First-principles data

[DFT-r2SCAN] ZrRhCuAl (space group F-43m, cubic): states at the Fermi level per eV per atom of its element (Zr 4d) = 1.08, states at the Fermi level per eV per atom of its element (Rh 4d) = 0.50, states at the Fermi level per eV per atom of its element (Cu 3d) = 0.27, states at the Fermi level per eV per atom of its element (Al 3p) = 0.48
[the Wannier-Mott model (on r2SCAN's masses and permittivity)] LiZn2GaSe4 (space group I-42m, tetragonal) (remark: by the Wannier-Mott model): calculated binding energy of the exciton that the optical gap counts = 0.05 eV
[r2SCAN+rVV10] Sr2MgAg3Sb4 (space group P-4m2, tetragonal): states at Fermi level with spin-orbit coupling = 0.12 per eV per atom
[DFT-PBEsol] Mg2Co3Si (space group R-3m, rhombohedral), elements: metals: energy of the cheapest swap of two unlike atoms = 0.75 eV
[DFT-r2SCAN] MgHfPt2 (space group Fm-3m, cubic): bulk modulus = 171 GPa
[DFT-r2SCAN] (0 0 1) NiSi surface (space group Pmmn, orthorhombic), Ni-terminated, with Si beneath: outer atoms move out from slab middle (Ni) = -0.12 Å
[DFT-r2SCAN] YbAm2NbO6 (space group P21/c, monoclinic): energy of formation = -3.21 eV per atom
[DFT-r2SCAN] Y2Pd2O7 (space group Fd-3m, cubic), temperature: 600 K: frequency below which heat is carried in 100 nm grains (50%) = 81 cm-1, frequency below which heat is carried in 100 nm grains (90%) = 267 cm-1
[DFT-HSE06] TiTeO3F2 (space group P21/m, monoclinic): calculated least direct gap = 4.44 eV, calculated band gap with spin-orbit coupling = 4.42 eV, calculated least direct gap with spin-orbit coupling = 4.43 eV
[DFT-r2SCAN] Cr3Rh4Ir (space group I4/mmm, tetragonal): nearest neighbours (Cr–Rh) = 2.65 Å, nearest neighbours (Rh–Ir) = 2.68 Å
[SevenNet-l3i5 (machine-learned potential)] YScTi (space group I4mm): bulk modulus = 68 GPa
[SevenNet-l3i5 (machine-learned potential)] Al6GaN3As4 (space group R3m, rhombohedral): lowest optical phonon at the zone centre (negative if imaginary) = 32.87 cm⁻¹